Simulation summary

α-SrUO4, 300 K; r2SCAN; median mean free path of heat carriers 20 nm; median heat-carrier speed 2.8 km s⁻¹; thermal-conductivity-weighted median phonon lifetime 7.3 ps
α-ThCl4, 600 K; r²SCAN+rVV10; median mean free path of heat carriers 18 nm; median heat-carrier speed 1.9 km s⁻¹; thermal-conductivity-weighted median phonon lifetime 9.1 ps
CaFe2(P2O7)2 (space group P-1), at 300 K; r²SCAN+U; median mean free path of heat carriers 8.8 nm; median heat-carrier speed 3.3 km s⁻¹; thermal-conductivity-weighted median phonon lifetime 2.7 ps
orthorhombic NaFeF3 (space group #63), 300 K; r²SCAN+U; median mean free path of heat carriers 3.6 nm; median heat-carrier speed 2.5 km s⁻¹; thermal-conductivity-weighted median phonon lifetime 1.4 ps
AgIn5S8 (space group P-42m), at 600 K; r²SCAN+rVV10; median mean free path of heat carriers 8.8 nm; median heat-carrier speed 1.6 km s⁻¹; thermal-conductivity-weighted median phonon lifetime 4.9 ps
rhombohedral NiPdO3 (space group #148), 600 K; r²SCAN+U; median mean free path of heat carriers 41 nm; median heat-carrier speed 3.4 km s⁻¹; thermal-conductivity-weighted median phonon lifetime 9.9 ps
monoclinic La2ScGaO6 (space group #14), 600 K; r2SCAN; median mean free path of heat carriers 24 nm; median heat-carrier speed 3.2 km s⁻¹; thermal-conductivity-weighted median phonon lifetime 7.9 ps
monoclinic Cu2Ga2TeS3 (space group #5), 300 K; r2SCAN; median mean free path of heat carriers 190 nm; median heat-carrier speed 2.6 km s⁻¹; thermal-conductivity-weighted median phonon lifetime 65 ps
8H perovskite NaBa4Ru3O12, 300 K; r2SCAN; median mean free path of heat carriers 30 nm; median heat-carrier speed 2.5 km s⁻¹; thermal-conductivity-weighted median phonon lifetime 8.7 ps
wurtzite-derived Mg2SbN3 (space group Cmc21), at 600 K; r2SCAN; median mean free path of heat carriers 100 nm; median heat-carrier speed 3.7 km s⁻¹; thermal-conductivity-weighted median phonon lifetime 26 ps
orthorhombic SrSnO3 (space group #62), 300 K; r2SCAN; median mean free path of heat carriers 27 nm; median heat-carrier speed 3.2 km s⁻¹; thermal-conductivity-weighted median phonon lifetime 8.7 ps
monoclinic Ag2AlTe3 (space group #9), 300 K; r²SCAN+rVV10; median mean free path of heat carriers 60 nm; median heat-carrier speed 1.4 km s⁻¹; thermal-conductivity-weighted median phonon lifetime 36 ps